According to PBEsol+D3(BJ), InAlPSb (space group Pmm2) has a cell volume V of 104.7 Å³ and a number of formula units Z of 1.
At the HSE06 level, V5Mo (space group Cmmm) shows a cell volume V of 161.1 Å³ and a number of atoms in the cell of 12.
At the r²SCAN+D3(BJ) level, ScBiTe3 (space group #160) shows a cell volume V (hexagonal axes) of 482.0 Å³, a number of atoms in the cell of 15 and a volume per atom of 32.13 Å³.
According to r²SCAN+rVV10, AgSn2Bi3 (space group #164) has a cell volume V of 755.3 Å³, a number of atoms in the cell of 24 and a volume per atom of 31.47 Å³.
According to r2SCAN, Ag3Br5 (space group #12) has a cell volume V (16 atoms) of 448.8 Å³.
According to r2SCAN, RaW3P3 (space group #176) has a cell volume V of 315.1 Å³ and a number of atoms in the cell of 14.
According to PBEsol, TaWTiN3 (space group #174) has a cell volume V (Z = 1) of 63.38 Å³.
According to PBE, ZrHfCN (space group #160) has a cell volume V (hexagonal axes, Z = 3) of 148.5 Å³.
According to r2SCAN, CdIn4P4Se (space group #160) has a cell volume V (hexagonal axes) of 789.6 Å³, a number of formula units Z of 3 and a volume per atom of 26.32 Å³.
At the PBEsol level, In5SbP2S3 (space group #25) shows a cell volume V of 306.8 Å³ and a number of atoms in the cell of 11.
At the PBEsol level, wurtzite gallium(III) arsenide shows a cell volume V (4 atoms) of 90.66 Å³.
At the r²SCAN+U level, Mg4Ti7O13(BO3) (space group P1) shows a cell volume V of 312.5 Å³ and a number of atoms in the cell of 28.
At the r²SCAN+rVV10 level, SBr4Cl2 (space group P1) shows a cell volume V of 210.3 Å³ and a number of formula units Z of 1.
According to r2SCAN, Ga7PAs6 (space group R3m) has a cell volume V (hexagonal axes) of 939.6 Å³ and a number of atoms in the cell of 42.
According to PBE, CoCu (space group #221) has a cell volume V (2 atoms) of 22.97 Å³.
At the HSE06 level, RbTlI2 (space group #160) shows a cell volume V (hexagonal axes) of 580.0 Å³ and a number of atoms in the cell of 12.
At the r2SCAN level, KSr4P2I3 (space group Immm) shows a cell volume V of 728.0 Å³ and a number of formula units Z of 2.
According to OFR2, RuIrO4 (space group #65) has a cell volume V (Z = 2) of 126.3 Å³ and a volume per atom of 10.53 Å³.
According to r2SCAN, HfTi3O8 (space group C2/m) has a cell volume V of 262.2 Å³, a number of formula units Z of 2 and a volume per atom of 10.92 Å³.
At the r²SCAN+rVV10 level, SbAs2Se6 (space group #15) shows a cell volume V of 911.5 Å³ and a number of atoms in the cell of 36.
According to r²SCAN+U, FeAl(AsO4)2 (space group #5) has a cell volume V of 374.4 Å³ and a number of formula units Z of 2.
At the PBEsol level, Al5Ga3N4P4 (space group #1) (remark: doubtful: it relaxed to a cell whose proportions differ from the given one's by over 8%) shows a cell volume V (16 atoms) of 240.1 Å³.
At the r2SCAN level, Yb2In3Ga (space group P3m1) shows a cell volume V of 148.4 Å³, a number of formula units Z of 1 and a volume per atom of 24.73 Å³.
At the HSE06 level, wolframite indium niobate shows a cell volume V of 144.2 Å³, a number of formula units Z of 2 and a volume per atom of 12.01 Å³.
According to r²SCAN+D4, Si3(NH3)H3NBr6 (space group Cm) has a cell volume V (Z = 2) of 770.8 Å³ and a volume per atom of 22.67 Å³.
According to HSE06+D3, GaAlSe3 (space group #36) has a cell volume V (20 atoms) of 459.4 Å³.
At the PBEsol level, BaSrCu2Ge6 (space group #38) shows a cell volume V of 400.0 Å³ and a number of atoms in the cell of 20.
At the PBEsol level, HfWO5 (space group #31) shows a cell volume V (Z = 2) of 197.4 Å³.
At the r²SCAN+rVV10 level, ZnWN2 (space group P63mc) shows a cell volume V (Z = 2) of 83.84 Å³.
According to SevenNet-l3i5 (machine-learned potential), Mn2CrCGe (space group #140) has a cell volume V (20 atoms) of 221.9 Å³.
At the PBEsol level, Fe5Ni6Sn (space group #12) shows a cell volume V of 274.4 Å³, a number of atoms in the cell of 24 and a volume per atom of 11.43 Å³.
At the PET-MAD-S 1.6 (machine-learned potential) level, TaWAu8 (space group #65) shows a cell volume V of 348.6 Å³ and a number of formula units Z of 2.